Sb28Se72 glass (at.%); r2SCAN+rVV10 (remark: a learned potential made the glass); S_vib(300 K) 5.41 k_B per atom; zero-point energy 22.3 meV per atom
amorphous Si88Ti7Al5 oxide; r2SCAN+rVV10 (remark: a learned potential made the glass); S_vib(300 K) 1.73 k_B per atom; zero-point energy 102 meV per atom
Ge49Te33Se18 glass (at.%); r2SCAN+rVV10 (remark: a learned potential made the glass); S_vib(300 K) 5.26 k_B per atom; zero-point energy 22.7 meV per atom
amorphous Al73Si16Zr11 oxide; r2SCAN+rVV10 (remark: a learned potential made the glass); S_vib(300 K) 1.67 k_B per atom; zero-point energy 90.8 meV per atom
(SiO2)0.578(B2O3)0.108(ZnO)0.217(K2O)0.096 glass; r2SCAN+rVV10 (remark: a learned potential made the glass; the cells have voids); S_vib(300 K) 2.16 k_B per atom; zero-point energy 95.2 meV per atom
(ZrO2)0.67(HfO2)0.25(SiO2)0.08 glass; r2SCAN+rVV10 (remark: a learned potential made the glass); S_vib(300 K) 2.23 k_B per atom; zero-point energy 71.2 meV per atom
amorphous Zn78Sn22 oxide; r2SCAN+rVV10 (remark: a learned potential made the glass); S_vib(300 K) 2.71 k_B per atom; zero-point energy 60.3 meV per atom
HfO0.819N0.787 glass; r2SCAN+rVV10 (remark: a learned potential made the glass); S_vib(300 K) 2.51 k_B per atom; zero-point energy 67.5 meV per atom
(SiO2)0.78(P2O5)0.122(B2O3)0.055(Al2O3)0.043 glass; r2SCAN+rVV10 (remark: a learned potential made the glass); S_vib(300 K) 1.71 k_B per atom; zero-point energy 107 meV per atom
Si0.51B0.49O1.149N0.404 glass; r2SCAN+rVV10 (remark: a learned potential made the glass); S_vib(300 K) 1.50 k_B per atom; zero-point energy 119 meV per atom
non-crystalline Fe82Si4B14 (at.%); r2SCAN (remark: a learned potential made the glass); S_vib(300 K) 3.08 k_B per atom; zero-point energy 46.4 meV per atom
C50Si50 glass (density 2.86 g/cm³); r2SCAN+rVV10 (remark: a learned potential made the glass); S_vib(300 K) 1.25 k_B per atom; zero-point energy 100 meV per atom
amorphous Sb15Ge9Te56S20; r2SCAN+rVV10 (remark: a learned potential made the glass); S_vib(300 K) 5.47 k_B per atom; zero-point energy 23.3 meV per atom
(ZnO)0.784(SnO2)0.186(Ga2O3)0.031 glass; r2SCAN+rVV10 (remark: a learned potential made the glass); S_vib(300 K) 2.72 k_B per atom; zero-point energy 60.7 meV per atom
amorphous Co60Fe29P11; r2SCAN (remark: a learned potential made the glass); S_vib(300 K) 3.55 k_B per atom; zero-point energy 37.8 meV per atom
amorphous Ta50La31Hf19 oxide; r2SCAN+rVV10 (remark: a learned potential made the glass); S_vib(300 K) 2.63 k_B per atom; zero-point energy 65.8 meV per atom
(Al2O3)0.515(MgO)0.485 glass; r2SCAN+rVV10 (remark: a learned potential made the glass); S_vib(300 K) 1.68 k_B per atom; zero-point energy 86.3 meV per atom
amorphous Sn38In35Si27 oxide; r2SCAN+rVV10 (remark: a learned potential made the glass); S_vib(300 K) 2.29 k_B per atom; zero-point energy 76.2 meV per atom
Ge23Sb42Te35 glass (at.%); r2SCAN+rVV10 (remark: a learned potential made the glass); S_vib(300 K) 5.64 k_B per atom; zero-point energy 19.9 meV per atom
(Al2O3)0.653(ZrO2)0.347 glass; r2SCAN+rVV10 (remark: a learned potential made the glass); S_vib(300 K) 1.73 k_B per atom; zero-point energy 85.6 meV per atom
(HfO2)0.422(Lu2O3)0.205(ZrO2)0.373 glass; r2SCAN+rVV10 (remark: a learned potential made the glass); S_vib(300 K) 2.50 k_B per atom; zero-point energy 64.6 meV per atom
(La2O3)0.504(Al2O3)0.176(HfO2)0.319 glass; r2SCAN+rVV10 (remark: a learned potential made the glass); S_vib(300 K) 2.77 k_B per atom; zero-point energy 60.6 meV per atom
non-crystalline Fe62B31C7 (at.%); r2SCAN (remark: a learned potential made the glass); S_vib(300 K) 2.51 k_B per atom; zero-point energy 60.8 meV per atom
(Al2O3)0.212(HfO2)0.424(ZrO2)0.364 glass; r2SCAN+rVV10 (remark: a learned potential made the glass); S_vib(300 K) 2.10 k_B per atom; zero-point energy 75.1 meV per atom